Calculated properties

We ran G0W0@r²SCAN on C11b HfPd2 (start: r²SCAN) and found that its quasiparticle residue Z_F at the Fermi surface in G₀W₀ starting from r2SCAN is 0.73, its G0W0/r2SCAN relative band narrowing at E_F is 1 % and its occupied quasiparticle bandwidth from one-shot GW on r2SCAN is 7.69 eV.
When Ta4C3SCl in R3m (start: r²SCAN) is calculated with G0W0@r²SCAN, the quasiparticle residue Z_F at the Fermi surface in G₀W₀ starting from r2SCAN is 0.73, the G0W0/r2SCAN relative band narrowing at E_F is -7 % and the occupied quasiparticle bandwidth from one-shot GW on r2SCAN is 8.91 eV.